Calculated properties

Q: What does DFT-r2SCAN give for Eu3Pd2Sn2 (space group Pbcm)?
A: The density of states at the Fermi energy is 0.76 per eV per atom.

Q: What does DFT-r2SCAN give for CaYPtZn (space group No. 38)?
A: The density of states at the Fermi energy is 0.60 per eV per atom.

Task: estimate the DFT-r2SCAN result for Au5In3 (space group No. 65).
Answer: density of states at the Fermi energy 0.35 per eV per atom

Task: estimate the DFT-r2SCAN result for YFeCo3B (space group No. 191).
Answer: density of states at the Fermi energy 0.69 per eV per atom

Q: What does DFT-r2SCAN give for ZrTiFe4 (space group F-43m)?
A: The density of states at the Fermi energy is 0.66 per eV per atom.

Q: What does DFT-r2SCAN give for Zr6Ni2N (space group C2/m)?
A: The density of states at the Fermi energy is 0.72 per eV per atom.

Q: What does DFT-r2SCAN give for NaCeRhH6 (space group F-43m)?
A: The density of states at the Fermi energy is 0.29 per eV per atom.

Q: What does DFT-r2SCAN give for Ti8Sn2C3N3 (space group P-3m1)?
A: The density of states at the Fermi energy is 0.34 per eV per atom.

Task: estimate the r2SCAN+rVV10 result for Ag2SbBr6 (space group No. 58).
Answer: density of states at the Fermi energy 0.80 per eV per atom

Q: What does DFT-r2SCAN give for YScCuAl (space group No. 216)?
A: The density of states at the Fermi energy is 0.65 per eV per atom.

Q: What does DFT-r2SCAN give for VCoAs (space group F-43m)?
A: The density of states at the Fermi energy is 0.80 per eV per atom.

Task: estimate the DFT-r2SCAN result for hexagonal Mg2Ni.
Answer: density of states at the Fermi energy 0.47 per eV per atom

Q: What does DFT-r2SCAN give for V2WCr (space group No. 71)?
A: The density of states at the Fermi energy is 0.97 per eV per atom.

Q: What does DFT-r2SCAN give for Mg3Ni (space group No. 62)?
A: The density of states at the Fermi energy is 0.47 per eV per atom.

Q: What does DFT-r2SCAN give for La6Ir3In (space group No. 11)?
A: The density of states at the Fermi energy is 0.62 per eV per atom.

Task: estimate the DFT-r2SCAN result for Y2Pd4Zn3 (space group Cmce).
Answer: density of states at the Fermi energy 0.38 per eV per atom

Q: What does DFT-r2SCAN give for YMnRuP2 (space group No. 119)?
A: The density of states at the Fermi energy is 0.53 per eV per atom.

Task: estimate the DFT-r2SCAN result for Cr4Al8Si3 (space group No. 2).
Answer: density of states at the Fermi energy 0.22 per eV per atom

Task: estimate the DFT-r2SCAN result for MgPdZn (space group Cmcm).
Answer: density of states at the Fermi energy 0.24 per eV per atom

Q: What does DFT-r2SCAN give for Pd6AuGa2 (space group Fmmm)?
A: The density of states at the Fermi energy is 0.35 per eV per atom.

Task: estimate the DFT-r2SCAN result for MgMnInS4 (space group No. 74).
Answer: density of states at the Fermi energy 0.17 per eV per atom

Q: What does DFT-r2SCAN give for Ta2Nb3B6 (space group No. 65)?
A: The density of states at the Fermi energy is 0.26 per eV per atom.

Q: What does DFT-r2SCAN give for Sc3AsTe2 (space group No. 15)?
A: The density of states at the Fermi energy is 0.59 per eV per atom.

Task: estimate the DFT-r2SCAN result for TaPd12Ga3 (space group No. 123).
Answer: density of states at the Fermi energy 0.53 per eV per atom